We ran DFT (r2SCAN) on monoclinic La₈CoNi₂ in C2/m and found that its energy above the convex hull is 39 meV/atom, its E_coh is 4.24 eV atom⁻¹, its N(EF) is 0.92 per eV per atom, its unenhanced Sommerfeld coefficient γ is 23.8 mJ/(mol K²) and its density is 6.28 g/cm^3.
When triclinic Co₃W(PO₄)₆ in P1 is calculated with r2SCAN+U, the energy above the convex hull is 117 meV/atom, the N(EF) is 0.18 per eV per atom, the unenhanced Sommerfeld coefficient γ is 14.3 mJ/(mol K²), the density is 3.47 g/cm^3 and the density of states at the Fermi level with spin-orbit coupling is 0.18 per eV per atom.
We ran DFT (r2SCAN) on orthorhombic Ca₂AuGe₃ in Fddd and found that its energy above the convex hull is 4 meV/atom, its E_coh is 3.87 eV atom⁻¹, its N(EF) is 0.15 per eV per atom, its unenhanced Sommerfeld coefficient γ is 2.16 mJ/(mol K²), its density is 6.06 g/cm^3 and its DFT+SOC formation energy is -0.680 eV atom⁻¹.
We ran r2SCAN+rVV10 on As₁₆Ge₁₁Te₇₃ glass (remark: a learned potential made the glass) and found that its vibrational contribution to the entropy at 300 K is 5.82 k_B per atom and its ZPVE is 19.4 meV/atom.